| Crystal | Symmetry | Functional | Result |
|---|---|---|---|
| tetragonal Cs2Hg2SnBr4 | I4/mmm, tetragonal | r2SCAN+rVV10 | states at the Fermi level per eV per atom of its element (Hg 5d) 0.002; states at the Fermi level per eV per atom of its element (Sn 5s) 0.022; states at the Fermi level per eV per atom of its element (Sn 5p) 0.11; states at the Fermi level per eV per atom of its element (Br 4p) 0.009 |
| tetragonal NbRh2Pt6 | P42/mnm, tetragonal | DFT-r2SCAN | states at the Fermi level per eV per atom of its element (Nb 4d) 0.24; states at the Fermi level per eV per atom of its element (Rh 4d) 1.37; states at the Fermi level per eV per atom of its element (Pt 5d) 0.84 |
| orthorhombic ScAu2Ge | Cmcm, orthorhombic | DFT-r2SCAN | states at the Fermi level per eV per atom of its element (Sc 3d) 0.61; states at the Fermi level per eV per atom of its element (Au 5d) 0.11; states at the Fermi level per eV per atom of its element (Ge 4s) 0.032; states at the Fermi level per eV per atom of its element (Ge 4p) 0.41 |
| hexagonal BaYZn2Ge2 | P63/mmc, hexagonal | DFT-r2SCAN | states at the Fermi level per eV per atom of its element (Ba 5d) 0.75; states at the Fermi level per eV per atom of its element (Y 4d) 0.79; states at the Fermi level per eV per atom of its element (Zn 3d) 0.009; states at the Fermi level per eV per atom of its element (Ge 4s) 0.007; states at the Fermi level per eV per atom of its element (Ge 4p) 0.14 |
| orthorhombic ZrRhZn | Cmcm, orthorhombic | DFT-r2SCAN | states at the Fermi level per eV per atom of its element (Zr 4d) 0.69; states at the Fermi level per eV per atom of its element (Rh 4d) 0.27; states at the Fermi level per eV per atom of its element (Zn 3d) 0.011 |
| orthorhombic Pr4Mg5Ge6 | Cmc21, orthorhombic | DFT-r2SCAN | states at the Fermi level per eV per atom of its element (Pr 5d) 0.15; states at the Fermi level per eV per atom of its element (Ge 4s) 0.004; states at the Fermi level per eV per atom of its element (Ge 4p) 0.10 |
| tetragonal UIrSi3 | I4mm, tetragonal | DFT-r2SCAN | states at the Fermi level per eV per atom of its element (U 6d) 0.25; states at the Fermi level per eV per atom of its element (U 5f) 0.81; states at the Fermi level per eV per atom of its element (Ir 5d) 0.20; states at the Fermi level per eV per atom of its element (Si 3p) 0.12 |
| rhombohedral NbCo3 | R-3m, rhombohedral | DFT-r2SCAN | states at the Fermi level per eV per atom of its element (Nb 4d) 0.16; states at the Fermi level per eV per atom of its element (Co 3d) 0.78 |
| triclinic TaW | P-1, triclinic | DFT-r2SCAN | states at the Fermi level per eV per atom of its element (Ta 5d) 0.78; states at the Fermi level per eV per atom of its element (W 5d) 0.49 |
| triclinic Sr8In3 | P-1, triclinic | DFT-r2SCAN | states at the Fermi level per eV per atom of its element (Sr 4d) 0.19; states at the Fermi level per eV per atom of its element (In 5s) 0.004; states at the Fermi level per eV per atom of its element (In 5p) 0.14 |
| tetragonal SrMg4Si2 | P42/mnm, tetragonal | DFT-r2SCAN | states at the Fermi level per eV per atom of its element (Sr 4d) 0.56; states at the Fermi level per eV per atom of its element (Si 3p) 0.26 |
| Rh6ZnIn5 | Cmmm | DFT-r2SCAN | states at the Fermi level per eV per atom of its element (Rh 4d) 0.28; states at the Fermi level per eV per atom of its element (Zn 3d) 0.006; states at the Fermi level per eV per atom of its element (In 5s) 0.010; states at the Fermi level per eV per atom of its element (In 5p) 0.13 |
| tetragonal BaZn2Al2 | I4/mmm, tetragonal | DFT-r2SCAN | states at the Fermi level per eV per atom of its element (Ba 5d) 0.74; states at the Fermi level per eV per atom of its element (Zn 3d) 0.012; states at the Fermi level per eV per atom of its element (Al 3p) 0.56 |
| trigonal Rh3In2Sn | P-3m1, trigonal | DFT-r2SCAN | states at the Fermi level per eV per atom of its element (Rh 4d) 0.91; states at the Fermi level per eV per atom of its element (In 5s) 0.072; states at the Fermi level per eV per atom of its element (In 5p) 0.26; states at the Fermi level per eV per atom of its element (Sn 5s) 0.11; states at the Fermi level per eV per atom of its element (Sn 5p) 0.31 |
| orthorhombic YFe2AlC | Cmcm, orthorhombic | DFT-r2SCAN | states at the Fermi level per eV per atom of its element (Y 4d) 0.30; states at the Fermi level per eV per atom of its element (Fe 3d) 0.47; states at the Fermi level per eV per atom of its element (Al 3p) 0.23; states at the Fermi level per eV per atom of its element (C 2p) 0.12 |
| hexagonal YbTa2B6 | P6/mmm, hexagonal | DFT-r2SCAN | states at the Fermi level per eV per atom of its element (Yb 5d) 0.24; states at the Fermi level per eV per atom of its element (Yb 4f) 1.10; states at the Fermi level per eV per atom of its element (Ta 5d) 0.34; states at the Fermi level per eV per atom of its element (B 2p) 0.073 |
| Ti2GeC MAX phase | - | DFT-r2SCAN | states at the Fermi level per eV per atom of its element (Ti 3d) 0.63; states at the Fermi level per eV per atom of its element (Ge 4s) 0.011; states at the Fermi level per eV per atom of its element (Ge 4p) 0.19; states at the Fermi level per eV per atom of its element (C 2p) 0.038 |
| orthorhombic Ag5Al7 | Amm2, orthorhombic | DFT-r2SCAN | states at the Fermi level per eV per atom of its element (Ag 4d) 0.058; states at the Fermi level per eV per atom of its element (Al 3p) 0.24 |
| orthorhombic Tm5Pt4 | Pnma, orthorhombic | DFT-r2SCAN | states at the Fermi level per eV per atom of its element (Tm 5d) 0.70; states at the Fermi level per eV per atom of its element (Pt 5d) 0.13 |
| Ta4NbS8 | P63/mmc | DFT-r2SCAN | states at the Fermi level per eV per atom of its element (Ta 5d) 0.49; states at the Fermi level per eV per atom of its element (Nb 4d) 0.71; states at the Fermi level per eV per atom of its element (S 3p) 0.081 |
| hexagonal La10Ga3Bi3 | P-62m, hexagonal | DFT-r2SCAN | states at the Fermi level per eV per atom of its element (La 5d) 0.96; states at the Fermi level per eV per atom of its element (La 4f) 0.081; states at the Fermi level per eV per atom of its element (Ga 4s) 0.010; states at the Fermi level per eV per atom of its element (Ga 4p) 0.66; states at the Fermi level per eV per atom of its element (Bi 6s) 0.012; states at the Fermi level per eV per atom of its element (Bi 6p) 0.15 |
| Sc4ZrIn | Pmmm | DFT-r2SCAN | states at the Fermi level per eV per atom of its element (Sc 3d) 0.97; states at the Fermi level per eV per atom of its element (Zr 4d) 0.93; states at the Fermi level per eV per atom of its element (In 5s) 0.023; states at the Fermi level per eV per atom of its element (In 5p) 0.28 |
| tetragonal MgCoGa5 | P4/mmm, tetragonal | DFT-r2SCAN | states at the Fermi level per eV per atom of its element (Co 3d) 0.86; states at the Fermi level per eV per atom of its element (Ga 4s) 0.092; states at the Fermi level per eV per atom of its element (Ga 4p) 0.26 |
| HoCuPb | P63mc | DFT-r2SCAN | states at the Fermi level per eV per atom of its element (Ho 5d) 0.22; states at the Fermi level per eV per atom of its element (Cu 3d) 0.033; states at the Fermi level per eV per atom of its element (Pb 6s) 0.003; states at the Fermi level per eV per atom of its element (Pb 6p) 0.072 |
| tetragonal CaY2Sn9 | P4/mmm, tetragonal | DFT-r2SCAN | states at the Fermi level per eV per atom of its element (Ca 3d) 0.27; states at the Fermi level per eV per atom of its element (Y 4d) 0.60; states at the Fermi level per eV per atom of its element (Sn 5s) 0.096; states at the Fermi level per eV per atom of its element (Sn 5p) 0.42 |
| hexagonal Mg2Ag | P-62m, hexagonal | DFT-r2SCAN | states at the Fermi level per eV per atom of its element (Ag 4d) 0.023 |
| orthorhombic Sc6Rh5In | Immm, orthorhombic | DFT-r2SCAN | states at the Fermi level per eV per atom of its element (Sc 3d) 0.35; states at the Fermi level per eV per atom of its element (Rh 4d) 0.37; states at the Fermi level per eV per atom of its element (In 5s) 0.10; states at the Fermi level per eV per atom of its element (In 5p) 0.41 |
| orthorhombic Ta3Ru4Sn | Pmmm, orthorhombic | DFT-r2SCAN | states at the Fermi level per eV per atom of its element (Ta 5d) 0.87; states at the Fermi level per eV per atom of its element (Ru 4d) 0.69; states at the Fermi level per eV per atom of its element (Sn 5s) 0.13; states at the Fermi level per eV per atom of its element (Sn 5p) 0.14 |
| orthorhombic La2CoAu | Amm2, orthorhombic | DFT-r2SCAN | states at the Fermi level per eV per atom of its element (La 5d) 0.72; states at the Fermi level per eV per atom of its element (La 4f) 0.065; states at the Fermi level per eV per atom of its element (Co 3d) 0.36; states at the Fermi level per eV per atom of its element (Au 5d) 0.037 |
| MnPd3In | C2/c | DFT-r2SCAN | states at the Fermi level per eV per atom of its element (Mn 3d) 0.23; states at the Fermi level per eV per atom of its element (Pd 4d) 0.19; states at the Fermi level per eV per atom of its element (In 5s) 0.090; states at the Fermi level per eV per atom of its element (In 5p) 0.42 |
| triclinic LaNiC | P-1, triclinic | DFT-r2SCAN | states at the Fermi level per eV per atom of its element (La 5d) 0.73; states at the Fermi level per eV per atom of its element (La 4f) 0.086; states at the Fermi level per eV per atom of its element (Ni 3d) 0.41; states at the Fermi level per eV per atom of its element (C 2p) 0.19 |
| monoclinic Sc3MgO | Cm, monoclinic | DFT-r2SCAN | states at the Fermi level per eV per atom of its element (Sc 3d) 0.89; states at the Fermi level per eV per atom of its element (O 2p) 0.036 |